First-principles data

* Ti<sub>6</sub>O (0001)/dititanium oxide (0001) stack: r2SCAN+rVV10 work of separation 4.90 J/m², shortest distance across 2.14 Å, contact potential -0.67 eV
* trigonal Mg<sub>3</sub>Hg<sub>3</sub>Se<sub>5</sub>Te [P3m1, no. 156]: PET-OMAD-S (machine-learned potential) volume 28.4 Å³ per atom
* MgIn2HfO6 [R3]: hybrid DFT (HSE06) lowest optical phonon at the zone centre (negative if imaginary) 124.7 cm⁻¹
* Cu3Au-type TiPt<sub>3</sub>, at 12 GPa: DFT (r2SCAN) lowest optical phonon at the zone centre (negative if imaginary) 113.8 cm⁻¹
* rhombohedral Hf<sub>2</sub>CuZn<sub>16</sub> [R3m, no. 160]: DFT (r2SCAN) wavelength (dip in reflectance) 690 nm, reflectance (dip in reflectance) 54 %
* Mg5ZnS3Se3 [R3]: MACE-MPA-0 (machine-learned potential) lowest optical phonon at the zone centre (negative if imaginary) 67.60 cm⁻¹
* P4/mmm FePt(100) on P63/mmc BN(0001): r2SCAN+rVV10 (remark: this method failed a lab check: work of separation) work of separation 0.704 J/m²
* ZrTaB4 [P6/mmm]: DFT (r2SCAN) states at the Fermi level 0.21 per eV per atom
* rhombohedral Na<sub>2</sub>TiTeO<sub>6</sub> [R-3, no. 148]: MACE-MPA-0 (machine-learned potential) elastic constant C44 9.14 GPa, Poisson's ratio (Hill average) 0.373, longitudinal speed of sound in a polycrystal 6.405 km/s, transverse speed of sound in a polycrystal 2.881 km/s, elastic Debye temperature 429.1 K
* orthorhombic TeSeO<sub>4</sub> [C222<sub>1</sub>, no. 20]: AM05 (remark: doubtful: it includes the strain energy of another functional's geometry) energy of mixing from TeO2 and SeO2 in the P41212 structure 11.29 meV/atom
* cubic La<sub>12</sub>Ni<sub>6</sub>Sb [Im-3, no. 204]: DFT (r2SCAN) plasma frequency 1.91 eV, rms Fermi velocity 1.79 ×10⁵ m/s, resistivity times mean free path 27.2 ×10⁻¹⁶ Ω m²
* orthorhombic ZrPdAl [Pnma, no. 62]: DFT (r2SCAN) plasma frequency 2.61 eV, rms Fermi velocity 2.70 ×10⁵ m/s, resistivity times mean free path 21.1 ×10⁻¹⁶ Ω m², lowest plasma frequency 2.15 eV, highest plasma frequency 3.05 eV, resistivity times mean free path along best axis 15.9 ×10⁻¹⁶ Ω m²
* tetragonal TlSr<sub>2</sub>LaO<sub>4</sub> [P4/mmm, no. 123], (100)-oriented surface: DFT (r2SCAN) (remark: perhaps lowered by a distortion) surface energy 0.26 J/m²
* trigonal Rb<sub>3</sub>LiPb<sub>2</sub>F<sub>9</sub> [P-3m1, no. 164]: DFT (r2SCAN) states at Fermi level with spin-orbit coupling 0.28 per eV per atom
* orthorhombic Ti<sub>6</sub>MnFe<sub>5</sub> [Cmmm, no. 65], 57Fe Mössbauer spectrum: DFT (r2SCAN) mean isomer shift against α-iron -0.28 mm/s
* IrPt2Sn4 [R-3m]: DFT (r2SCAN) mean Bader charge (Ir) -0.94 e, mean Bader charge (Pt) -1.12 e, mean Bader charge (Sn) 0.80 e
* hexagonal erbium(III) hydride, electron transport: r2SCAN + spin-orbit coupling (remark: The undoped crystal's own electrons and holes change the coefficient by 10 μV/K or more up to 10¹⁹ per cm³ at 300 K, up to 10²⁰ at 600 K and up to 10²⁰ at 900 K, and the second set's often at heavier doping and lower temperature too. Those values, of which some even have their sign reversed, hang on the gap, and on giving electrons and holes the same relaxation time. r2SCAN can close a real gap. In the DFT code and without spin-orbit coupling, HSE06 gives these bands a gap of 0.15 eV) highest power factor over relaxation time (300 K) 2.0 ×10¹⁰ W/(m K² s), highest power factor over relaxation time (600 K) 6.3 ×10¹⁰ W/(m K² s), highest power factor over relaxation time (900 K) 12 ×10¹⁰ W/(m K² s)
* cubic TiRuRhAl [F-43m, no. 216]: DFT (r2SCAN) bulk over shear modulus 1.69, longitudinal sound speed 6.97 km/s, transverse sound speed 4.01 km/s, mean sound speed 4.45 km/s, Debye temperature 552 K, minimum lattice thermal conductivity 1.4 W/(m K)
* tetragonal LiCa<sub>2</sub>SbO [P4/mmm, no. 123]: HSE06 with spin-orbit coupling where it matters, averaged at 300 K, over all directions mean hole mass in HSE06 0.17 mₑ
* rhombohedral TlBiSe<sub>2</sub> [R-3m, no. 166]: r2SCAN+rVV10 mean Bader charge (Tl) 0.55 e, mean Bader charge (Bi) 1.14 e, mean Bader charge (Se) -0.85 e
* monoclinic Sc<sub>2</sub>PdSi<sub>3</sub> [Cm, no. 8]: DFT (r2SCAN) reflectance (450 nm) 52 %, reflectance (550 nm) 52 %, reflectance (633 nm) 53 %, reflectance (650 nm) 54 %
* rhombohedral Tl<sub>2</sub>CaCoF<sub>6</sub> [R-3m, no. 166]: r2SCAN+U shifted to the HSE06 gap onset of direct absorption at 10 per μm 5.61 eV, direct absorption at 589 nm 0.00 per μm, efficiency of an ideal solar cell 0.5 μm thick by direct absorption 0.0 %
* titanium(III) oxide (11-20)/potassium lutetium sulfide (10-11) stack: r2SCAN+rVV10 (remark: this method failed a lab check: work of separation) work of separation 0.88 J/m²
* ScS2 [C2/m], on the lattice of LuS2: MGGAC calculated smallest direct gap 2.303 eV
* orthorhombic Ca<sub>2</sub>NiPtZn [Imm2, no. 44]: DFT (r2SCAN) states at the Fermi level per eV per atom of its element (Ca 3d) 0.32, states at the Fermi level per eV per atom of its element (Ni 3d) 0.44, states at the Fermi level per eV per atom of its element (Pt 5d) 0.16, states at the Fermi level per eV per atom of its element (Zn 3d) 0.011
* monoclinic Na<sub>2</sub>Ni(SO<sub>4</sub>)<sub>2</sub>·4H<sub>2</sub>O [P2<sub>1</sub>/c, no. 14]: hybrid DFT (HSE06) sizes of the largest moments within atomic spheres (Ni) 1.75 μB
* monoclinic Na<sub>2</sub>CdThS<sub>4</sub> [P2/m, no. 10]: DFT (r2SCAN) field gradient Vzz (Cd) 5.16 ×10²¹ V/m², field gradient's asymmetry (Cd) 0.47, field gradient Vzz (Th) 11.2 ×10²¹ V/m², field gradient's asymmetry (Th) 0.47, quadrupole coupling size (Th) 843 MHz, highest NQR line (Th) 243 MHz
* monoclinic ZnRhF<sub>5</sub> [C2/c, no. 15]: DFT (r2SCAN) electron density of states mass 1.6 m_e, effective density of conduction states at 300 K 5e+19 per cm³, distance to the next conduction band 0.56 eV, hole mass 4.9 m_e, hole density of states mass 7.9 m_e, effective density of valence states at 300 K 5.6e+20 per cm³
* hexagonal Ni<sub>2</sub>SnTe<sub>2</sub> [P6<sub>3</sub>/mmc, no. 194], 2D sheet, 3 layers: r2SCAN+D3(BJ) cleavage energy 0.66 J/m²
* tetragonal Pt<sub>2</sub>PdSi<sub>2</sub> [P4/mbm, no. 127]: WC density of states within about 0.2 eV of the Fermi level 0.141 states/eV per atom
* triclinic In<sub>2</sub>AlGaTe<sub>4</sub> [P1, no. 1]: DFT (r2SCAN) volume 32.7 Å³ per atom
* Rb2ZnNp2S6 [C2/m]: r2SCAN+rVV10 nearest neighbours (Zn–S) 2.39 Å, nearest neighbours (Np–S) 2.66 Å, nearest neighbours (Rb–S) 3.28 Å